Computed values

La3TiAl8 (space group R3m) / r²SCAN / volume of the conventional unit cell (hexagonal axes, 36 atoms) 757.4 Å³ / volume per atom 21.04 Å³
C₅H₄F₂OS₂ (space group C2/c, monoclinic) / rVV10 / unit cell volume (56 atoms) 705.3 Å³
SrRu₂GeAs (space group I4mm, tetragonal) / HSE06 / cell volume V (10 atoms) 189.6 Å³
Ga₂Al₃AsSb₄ (space group Imm2, orthorhombic) / PBE / cell volume V 576.4 Å³ / number of atoms in the cell 20